{"formula": "CaCuAg intermetallic", "sg": "P21/c", "xc": "r²SCAN", "calculated band gap [eV]": 0.0}